According to HSE06@PBE, spinel magnesium orthogermanate ((001) plane strained biaxially by +0.75%) has a computed Eg of 5.05 eV. Experimentally, Mg2GeO4 (spinel, Fd-3m) has an optical gap of 5.1 eV (film, spectroscopic ellipsometry). According to the Bethe-Salpeter equation (on r2SCAN's bands), NbO4Sb (#9) has a BSE-calculated electron–hole binding energy of the lowest-lying spin-singlet exciton of 0.273 eV and a ΔEST of 7.9 meV. At the r2SCAN+rVV10 level, bracewellite (chromium oxyhydroxide) shows a net magnetic moment μ of 0.00 μB per atom. According to DFT (r2SCAN), K2AuAs (P3121) has a density of 4.47 g cm⁻³ and a cohesive energy of 2.59 eV/atom. At the r2SCAN+rVV10 level, Cd2Lu (#191) (wavelength: 550, thickness: 10) shows a lowest of the three principal plasma energies of 5.40 eV, an optical reflectance for 550 nm light of 53 %, a −ε1/ε2 at 550 nm of 0.56, a CIE 1976 lightness (L*) of 78, a colour coordinate a* of 7 and a CIELAB yellow-blue coordinate b* of 9. According to DFT (PBEsol), BeS2Zn (#115) (-2.4% [001] uniaxial strain) has an isotropic aggregate VP of 6.606 km/s, an isotropic aggregate VS of 3.642 km/s and a ΘD (elastic) of 475.3 K. According to a learned potential, harmonic, on a structure that the potential relaxed and DFT didn't, trisodium phosphate (#62) has a wavenumber of the lowest-lying q = 0 optical phonon computed with an ML potential (negative for an unstable mode) of 40 cm⁻¹, a MLIP-predicted frequency of the softest cell-doubling mode (negative for an unstable mode) of -26 cm⁻¹, a MLIP minimum phonon frequency ω_min (negative if imaginary, otherwise 0) of -34 cm⁻¹ and a MLIP maximum phonon frequency of 1132 cm⁻¹. According to DFT (PBEsol), Al4CuTi (#139) has a lowest Γ-point phonon frequency excluding acoustic modes (imaginary reported as negative) of 24.21 cm⁻¹. According to r2SCAN+rVV10, CrNa2Te2 (#12) has a density of 4.12 g cm⁻³, an energy relative to competing phases of 112 meV per atom and a cohesive energy of 2.94 eV/atom. According to PBEsol+DMFT at 600 K, Co2KO4 (#11) (double counting: following, kelvin: 600) has a magnetic-ion contribution to the states at the poorer edge of the DMFT gap (0 if there is no gap or a wide band sets it) of 63 %. According to hybrid DFT (HSE06), Lu2S4Zn (#227) has a V/N of 22.8 Å³/atom. At the DFT (r2SCAN) level, CaGa (#63) shows an RMS Fermi velocity vF,rms of 6.18 10⁵ m/s and an ωp,mid/ωp,min of 1.2.